We ran PBE on Ta₂W₃MoN₆ in P3m1 and found that its volume of the unit cell is 148.2 Å³ and its number of formula units Z is 1.

When RbCr(SO4)2 in P-3 is calculated with r2SCAN+U, the unit-cell volume is 167.2 Å³, the number of atoms in the cell is 12 and the volume per atom is 13.93 Å³.

We ran r²SCAN on Ta₃RuCN₃ in Pm and found that its unit cell volume is 86.96 Å³, its number of formula units Z is 1 and its volume per atom is 10.87 Å³.

When BaLa₂O₄ in R3m is calculated with HSE06, the volume of the unit cell (hexagonal axes, Z = 24) is 3429 Å³ and the volume per atom is 20.41 Å³.

When indium phosphide in P4₂/mnm is calculated with PBEsol, the unit cell volume is 214.2 Å³, the number of atoms in the cell is 8 and the volume per atom is 26.78 Å³.

We ran PBEsol on SrAg₂S₂ in I4/mmm and found that its conventional cell volume (10 atoms) is 204.8 Å³ and its volume per atom is 20.48 Å³.

We ran PBEsol on diamond cubic tin and found that its volume of the unit cell is 279.9 Å³ and its number of atoms in the cell is 8.

When RbBe3CoF9 in P-6c2 is calculated with PBE+U, the cell volume is 390.9 Å³, the number of formula units Z is 2 and the volume per atom is 13.96 Å³.

We ran r²SCAN on RuZnSi₄ in I4/mcm and found that its unit-cell volume is 346.8 Å³ and its number of atoms in the cell is 24.

When Mg₂Cu₃O₅ in I-4m2 is calculated with SevenNet-0 (machine-learned potential), the unit-cell volume (20 atoms) is 236.7 Å³.

When Fe₂Ni₉Si in P4/mmm is calculated with MACE-MPA-0 (machine-learned potential), the unit cell volume (12 atoms) is 132.5 Å³.

We ran WC on cubic ceria and found that its unit cell volume is 158.3 Å³ and its number of formula units Z is 4.